First-principles data

Q: What does r²SCAN+U give for SrV10O15 (Cmce)?
A: The average Sr vibrational frequency ωav is 62 cm^-1, the average V vibrational frequency ωav is 290 cm^-1 and the average O vibrational frequency ωav is 451 cm^-1.